Computed values

Ni6Cu5Sn (space group #65) by r²SCAN => Ni 3d projected DOS at the Fermi level (states/eV per Ni atom) 0.83, Cu 3d projected DOS at the Fermi level (states/eV per Cu atom) 0.19, Sn 5s projected DOS at the Fermi level (states/eV per Sn atom) 0.080, Sn 5p projected DOS at the Fermi level (states/eV per Sn atom) 0.25